Within r2SCAN+rVV10, tetragonal Cs2EuH4 [I4/mmm, No. 139] is found to have an E_form of -0.42 eV per atom.
orthorhombic AlRb3Sb2 [Ibam, No. 72] was studied in HSE06, where its computed electronic band gap equals 1.22 eV.